[r2SCAN] KPtGe2 (space group Cmcm): Pt 5d contribution to N(E_F) in states per eV per Pt atom = 0.26, Ge 4s contribution to N(E_F) in states per eV per Ge atom = 0.051, Ge 4p contribution to N(E_F) in states per eV per Ge atom = 0.45